DFT results

According to hybrid DFT (HSE06), tetragonal AgCo2Ni3 (P4/mmm) (ε_biax = +1.5% in the (001) plane, all other strains zero) has an average DOS within approximately ±0.2 eV of the Fermi level of 0.310 states/eV per atom, a spin polarization near the Fermi level of -24.98 %, a maximum site-projected spin moment of 2.013 Bohr magnetons and a direction-averaged in-plane stress σ_ip (positive for tension) of 1.684 GPa.
At the DFT (r2SCAN) level, In2AlN3 (P-3m1) (remark: without LO-TO splitting) shows a highest phonon wavenumber at q = 0 (without LO–TO splitting) of 632 cm⁻¹.
At the DFT (r2SCAN) level, B2 InPd (under biaxial strain of -1% in the (111) plane) (remark: without LO-TO splitting) shows a highest phonon wavenumber at q = 0 (without LO–TO splitting) of 150 cm⁻¹.
At the DFT (r2SCAN) level, Sr2SiO4 (I4/mmm) shows an atomic volume of 12.0 Å3/atom.
At the r2SCAN+rVV10 level, monoclinic C5H4O2N2 (P2_1) shows a formation energy relative to the convex hull of 244 meV per atom, a cohesive energy of the solid of 5.14 eV atom⁻¹ and a ρ_calc of 1.70 g cm⁻³.
At the r2SCAN+rVV10 level, trigonal Mo4Ta3W2 (P-3m1) shows an atomic volume of 16.2 Å3/atom.
According to WC, MoMnGe (P-62m) has an average DOS within approximately ±0.2 eV of the Fermi level of 0.663 states/eV per atom, a spin polarization near the Fermi level of 14.30 % and a maximum site-projected spin moment of 1.475 Bohr magnetons.
According to DFT (r2SCAN), orthorhombic OSe2Y2 (Pnma) has an electron band mass of 0.52 m₀.